We ran r2SCAN meta-GGA on PtCo4Pd (P3m1) (remark: another spin order may be lower) and found that its magnetic moment is 8.04 μB per formula unit.
When Ca3NdNi4 (#187) is calculated with r2SCAN meta-GGA (remark: 4f moments left out; the magnetic order is undecided), the net magnetic moment is 0.00 μB/formula unit.
When CuSbSCl2 (Cmcm) is calculated with HSE06+D3, the net moment per formula unit is 0.00 μB.
We ran r²SCANh on Rb2SiSb2 (Ibam) and found that its total spin moment is 0.00 μB per formula unit.
When SrScMg2 (P4/mmm) is calculated with r2SCAN meta-GGA, the net moment is 0.26 μB/formula unit.
When KCu3Cd(CN)6 (#149) is calculated with r2SCAN meta-GGA, the net magnetic moment is 0.00 μB per formula unit.
We ran r2SCAN meta-GGA on Sc3S4 (#65) and found that its total magnetic moment per formula unit is 0.00 μ_B.
When Y5Co5Ga (#63) is calculated with r2SCAN meta-GGA, the magnetic moment is 0.00 μB/formula unit.
We ran r2SCAN meta-GGA on Zr2CoRu (#123) and found that its total magnetic moment is 1.10 μB per formula unit.
We ran r²SCAN0 on K3AcBr6 (#12) and found that its net magnetic moment is 0.00 μB/formula unit.
We ran r2SCAN meta-GGA on LaCrGe3 (#194) (remark: other calculations of this phase find no net moment) and found that its total magnetic moment is 1.67 μB/formula unit.
We ran r²SCAN+rVV10 on Ni3Co2Pt (#6) (remark: another spin order may be lower) and found that its net magnetic moment is 6.43 μB per formula unit.
We ran r²SCAN+rVV10 on Sn2O3 (#31) and found that its total magnetic moment is 0.00 μB per formula unit.
We ran r2SCAN meta-GGA on CaNi2Si4 (I4/mmm) and found that its total spin moment is 0.00 μB/formula unit.
We ran BEEF-vdW on Co5Mo3 (#123) (remark: another spin order may be lower) and found that its total spin moment per formula unit is 3.43 μB.
We ran r²SCAN+rVV10 on Y2TcO4 (#64) and found that its net moment per formula unit is 0.00 μB.
We ran r2SCAN meta-GGA on NiRuF6 (R-3) and found that its magnetic moment is 0.00 μB/formula unit.
When Fe3Ga2Ge4 (Cmcm) is calculated with r2SCAN meta-GGA (remark: doubtful; other calculations of this phase find no net moment), the total spin moment per formula unit is 2.42 μB.
When Mn2Ti2CSi2 (#139) is calculated with r2SCAN meta-GGA (remark: another spin order may be lower), the total magnetic moment per formula unit is 3.33 μ_B.
When Ni3Al2Ge (#123) is calculated with r2SCAN meta-GGA, the total spin moment per formula unit is 0.00 μB.
We ran DFT (PBE) on BaCdS2 (#62) and found that its magnetic moment is 0.00 μB/formula unit.
When ScHfNb (#129) is calculated with r2SCAN meta-GGA, the total magnetic moment per formula unit is 0.21 μB.
We ran DFT (PBEsol) on tetragonal LiYO2 (I41/amd) and found that its net magnetic moment is 0.00 μB per formula unit.
When Pa2AlC (#194) is calculated with r2SCAN meta-GGA, the magnetic moment is 0.00 μB/formula unit.
When Ba3InGa (Cmcm) is calculated with r²SCAN+rVV10, the magnetic moment is 0.00 μB per formula unit.
We ran r2SCAN meta-GGA on AgTaS3 (#31) and found that its total magnetic moment per formula unit is 0.00 μ_B.
When YPS4 (#142) is calculated with r²SCAN+rVV10, the total magnetic moment per formula unit is 0.00 μB.
We ran r²SCAN+rVV10 on Pb8Tb18MgI18 (#164) (remark: 4f moments left out; the magnetic order is undecided) and found that its total spin moment is 1.31 μB per formula unit.
We ran DFT (PBE) on NbNi9Al2 (#123) and found that its total spin moment per formula unit is 0.23 μB.
When Fe2Ni9Sn (#123) is calculated with r2SCAN meta-GGA, the magnetic moment is 11.48 μB/formula unit.
We ran r2SCAN meta-GGA on Ti4Mo3 (C2/m) and found that its magnetic moment is 0.43 μB/formula unit.
We ran r2SCAN meta-GGA on Cs4Mg3Br2Cl8 (#64) and found that its magnetic moment per formula unit is 0.00 μB.